crystal & symmetry & functional & result \\
\hline
ScBa$_2$NbO$_6$ & #38 & DFT-PBE & cell volume V 292.5 Å³; number of atoms in the cell 20; volume per atom 14.63 Å³ \\
Mg2Au5Al & Pbam & DFT (r2SCAN) & cell volume V 272.0 Å³; number of formula units Z 2; volume per atom 17.00 Å³ \\